Calculated properties

ZrSnTe4 (Cmc21)
functional: r²SCAN, of the electrons alone, at long wavelengths
birefringence: 0.804
refractive index (RI): 3.570

10^19.6 cm⁻³ Na-doped SnS from growth at 550 °C and anion share 1
functional: r²SCAN
remark: in holes, at the solubility limit
log₁₀ of the upper limit on doping in cm⁻³: 20.55

Heusler AlCo2Ta, compare: mixture
functional: PBEsol against the same mixture
PBEsol energy relative to the mixture of competing phases: -72 meV per atom

Ge4P3H7 (R3)
functional: DFT (r2SCAN)
computed E_gap: 3.38 eV

Au2LuZn (Fm-3m, #225)
functional: DFT (r2SCAN)
mean atomic volume: 18.6 Å^3/atom

Sr2N (strontium subnitride) (R-3m, #166), at the lattice parameters of Ca2N
functional: DFT (r2SCAN)
density of states N(E) averaged over approximately EF ± 0.2 eV: 0.311 states/eV per atom
mean carrier speed at the Fermi energy: 4.681 10⁵ m/s
directionally averaged bare plasma frequency: 2.796 eV
unscreened plasma energy in the basal plane: 3.264 eV
intraband plasma energy for polarisation parallel to the c axis: 1.463 eV
product of resistivity and electron mean free path, averaged over directions: 30.58 10⁻¹⁶ Ω m²

anti-K2NiF4-type OP2Sr4
functional: hybrid DFT (HSE06)
formation enthalpy: -1.65 eV/atom

BrGdLa2O4 (P4/mmm, #123)
functional: r²SCAN+rVV10
decomposition energy ΔEd (compound minus competing phases): 74 meV per atom

ordered Pd3Cd0.5Zn0.5 (P4/mmm, #123)
functional: DFT (r2SCAN)
computed E_gap: 0.00 eV

In2GaP3 (Imm2), (010) surface, 12.1 Å film
functional: HSE06@PBE
computed E_gap: 1.87 eV

CuCl9 (R-3)
functional: DFT-PBE
formation enthalpy: -0.13 eV/atom

NaBaCoH6 (F-43m)
functional: DFT (r2SCAN)
hydrostatic piezoelectric charge coefficient: 0.0 pC/N
largest shear component of the piezoelectric tensor dij: 37.5 pC/N
highest piezoelectric coupling k² for thickness-shear vibration: 18.7 %